Computed values

Task: estimate the PBEsol result for NiCo3Si2 (P-4m2, No. 115).
Answer: unit-cell volume (Z = 1) 70.93 Å³ and volume per atom 11.82 Å³

Q: What does PBEsol give for Pb2Mg2SSe3 (P4mm)?
A: The unit cell volume is 192.7 Å³ and the number of atoms in the cell is 8.